DFT results

CuGa2O4 (space group P-1) by r2SCAN => unit-cell volume 74.55 Å³, number of atoms in the cell 7, volume per atom 10.65 Å³
Sc2CuAl (space group P4/mmm) by PET-OMat-S (machine-learned potential) => volume of the unit cell (Z = 1) 73.49 Å³, volume per atom 18.37 Å³
trigonal praseodymium(III) oxide (space group P-3m1) by PBEsol => volume of the conventional unit cell 72.50 Å³, number of formula units Z 1
monoclinic zinc tantalate (space group C2/m) by PBEsol => unit cell volume (18 atoms) 219.5 Å³
monoclinic CaMg3O12Ti4 (space group Pm) by HSE06 => volume of the unit cell (Z = 1) 203.4 Å³
monoclinic phosphorus oxynitride (space group Cc) by r2SCAN => conventional cell volume (12 atoms) 150.6 Å³
tetragonal Fe2HfZr (space group P4/mmm) by r2SCAN => unit-cell volume 63.08 Å³, number of formula units Z 1
trigonal AsIn2P (space group P3m1) by PET-OMat-S (machine-learned potential) => unit-cell volume 112.1 Å³, number of formula units Z 1
Ti2SiGe (space group C2/m) by PBE => unit-cell volume 123.7 Å³, number of formula units Z 2
YCrOSe2 (space group C2/m) by r2SCAN => cell volume 352.0 Å³, number of formula units Z 4
hexagonal sodium bismuthide (space group P63/mmc) by PW91 => conventional cell volume (Z = 2) 254.2 Å³
cubic CuInTi (space group F-43m) by r2SCAN => conventional cell volume (Z = 4) 216.5 Å³
hexagonal CdO2Rb2 (space group P-62m) by r2SCAN => unit cell volume 243.8 Å³, number of formula units Z 2
orthorhombic manganese phosphide (space group Cmcm) by r2SCAN => cell volume V 90.62 Å³, number of atoms in the cell 8
monoclinic Hf4Li2N9V3 (space group C2/m) by r2SCAN => conventional cell volume (Z = 2) 369.7 Å³
SrHfCO (space group P3m1) by MACE-MPA-0 (machine-learned potential) => cell volume (Z = 1) 73.54 Å³
orthorhombic Ba24O36Sr11Zr (space group Pmmm) by r2SCAN => volume of the unit cell (Z = 1) 1412 Å³, volume per atom 19.61 Å³
tetragonal Au6BiNi (space group P4/mmm) by r2SCAN => volume of the unit cell (Z = 1) 145.5 Å³
D019 Ni3Sn by r2SCAN => unit-cell volume 100.5 Å³, number of formula units Z 2
trigonal ordered InTe0.25Se0.375S0.375 (space group P3m1) by LDA => volume of the conventional unit cell 453.5 Å³, number of atoms in the cell 16, volume per atom 28.34 Å³
Y2Pt10Cd3Ga (space group Amm2) by PBEsol => cell volume V (32 atoms) 530.8 Å³
orthorhombic rhodium ditelluride (space group Pnma) by r2SCAN => unit cell volume (Z = 4) 291.6 Å³, volume per atom 24.30 Å³
rock-salt BaS (space group Fm-3m) by HSE06 => volume of the conventional unit cell (8 atoms) 263.2 Å³, volume per atom 32.90 Å³
hexagonal BaO6OsRu (space group P-6c2) by r2SCAN => unit cell volume 270.7 Å³, number of formula units Z 2
Ca3Ni7In2 (space group R3m) by r2SCAN => unit cell volume (hexagonal axes, 36 atoms) 568.1 Å³, volume per atom 15.78 Å³
tetragonal As4Ge2HgMg (space group I-4) by PBEsol => conventional cell volume 398.3 Å³, number of formula units Z 2
monoclinic LiO4RbW (space group Cc) by r2SCAN => volume of the conventional unit cell (28 atoms) 520.0 Å³, volume per atom 18.57 Å³
tetragonal AlCoTi (space group I4mm) by r2SCAN => volume of the unit cell (6 atoms) 80.42 Å³
Ca3SeTe2 (space group Immm) by r2SCAN => unit cell volume 364.0 Å³, number of formula units Z 2, volume per atom 30.34 Å³
In2B5P7 (space group R3m) by PET-OMAD-S (machine-learned potential) => unit cell volume (hexagonal axes, Z = 3) 616.8 Å³
cubic GePa3 (space group Pm-3m) by r2SCAN => unit cell volume (Z = 1) 89.64 Å³
hexagonal Cu3FeO9Rh4 (space group P-6m2) by r2SCAN+U+rVV10 => unit cell volume (Z = 1) 195.2 Å³, volume per atom 11.48 Å³